Calculated properties

r²SCAN gives CuEuO6Te (#163) a m_h (∥ ab) of 4.1 m₀ and an effective hole mass along the crystallographic c axis of 7.2 m₀. GGA-PBEsol predicts that TiS (P63/mmc) (-0.8% biaxial strain in the (10-10) plane) has a lowest q = 0 optical phonon frequency ν_opt (minus sign if imaginary) of 258.5 cm-1. MACE-MPA-0 (machine-learned potential) gives Au3CoZr2 (#99) a Hill shear modulus of 43.12 GPa, a Young's modulus E in the Hill approximation of 118.6 GPa, a c11 of 173.8 GPa, a c12 of 150.5 GPa, a c13 of 132.7 GPa and a c33 of 265.5 GPa. r²SCAN gives Ge2LaMg (#62) an unscreened intraband plasma energy of 2.70 eV, a minimum principal-axis bare plasma energy ħω_p,min of 1.97 eV, a position of the lowest plasmon resonance of 13.77 eV, a solar absorptivity of the opaque material of 48 %, a visible light transmittance of a 10 nm film of 26 % and an energy width ΔE of the hyperbolic window of 0.00 eV. r2SCAN with HSE06 band edges predicts that interstitial N (N_{i}) in yttrium carbodiimide (#167) (remark: further charges may be stable) has a (+/-) thermodynamic transition level above the valence band edge of 2.74 eV, a (+/-) thermodynamic transition level below the conduction band edge of 2.48 eV and a (-/3-) thermodynamic transition level above the valence band edge of 4.88 eV. r2SCAN+rVV10 predicts that TiN (001) bonded to bixbyite-structured In2O3 (110) (remark: this method failed a lab check: a work of adhesion's change between two substrates) has an interfacial cleavage energy of 1.86 J m⁻², a W_ad (capped at 2γ_metal) of 1.86 J m⁻² and a contact angle of 87.5 deg. r2SCAN+U predicts that BaFe2LaO6 (#123) has a La quadrupolar coupling constant C_Q (absolute value) of 5.69 MHz and a highest-frequency La NQR line of 1.22 MHz. r²SCAN gives Co2In9 (P21/c) an electric field gradient V_zz at Co of -1.19 ×10²¹ V/m², a Co quadrupolar asymmetry parameter η_Q of 0.75, a Co quadrupolar coupling constant C_Q (absolute value) of 12.1 MHz and a highest-frequency Co NQR line of 2.43 MHz. r²SCAN gives the (100) facet of MnNi2W (#139) (film 3.5 angstroms in thickness) a net spin moment of 0.91 μB per atom. HSE predicts that AgV4Te8 (F-43m) has a computed energy gap for one spin direction of 0.81 eV. r²SCAN predicts that BiIn2Y5 (#140) has a B_0 of 58 GPa. HSE gives BiNi2Te3 (C2/m) a computed electronic band gap of 0.00 eV.